Formula & Symmetry & Theory & Result \\
\hline
C$_2$Si & P3m1, #156 & GFN1-xTB (tight binding) & unit cell volume 113.2 Å³; number of atoms in the cell 12; volume per atom 9.434 Å³ \\
Co21In2Ge6 & Fm-3m & GGA-PBE & unit cell volume 1494 Å³; number of atoms in the cell 116 \\
α-AlF3 & R-3c & r²SCAN & unit cell volume (hexagonal axes, 24 atoms) 257.8 Å³; volume per atom 10.74 Å³ \\
W7Rh6 & R-3m & r²SCAN & unit cell volume (hexagonal axes, Z = 3) 588.5 Å³ \\
K$_2$PbTiTe$_4$ & P2/m, #10 & HSE06 & unit cell volume 274.1 Å³; number of atoms in the cell 8; volume per atom 34.26 Å³ \\
UTe4Br5 & P-1 & r2SCAN+rVV10 & unit cell volume 1407 Å³; number of atoms in the cell 40 \\
cubic boron monophosphide & - & LDA & unit cell volume 90.71 Å³; number of atoms in the cell 8; volume per atom 11.34 Å³ \\
Pb$_3$Zn$_2$Sn$_3$S$_8$ & Cm, #8 & PET-MAD-S 1.6 (machine-learned potential) & unit cell volume 815.9 Å³; number of atoms in the cell 32 \\
SrMnAl3 & Pm-3m & r²SCAN & unit cell volume (5 atoms) 101.5 Å³; volume per atom 20.29 Å³ \\
Ca2Pd6Zn11 & R-3m & r²SCAN & unit cell volume (hexagonal axes, Z = 3) 916.6 Å³ \\
ordered Hf$_{0.25}$Zr$_{0.75}$Se$_2$ & P$\bar{4}$3m, #215 & GGA-PBEsol & unit cell volume 278.1 Å³; number of atoms in the cell 12 \\
MgZrZn & P4/nmm, #129 & HSEsol & unit cell volume (Z = 2) 115.9 Å³ \\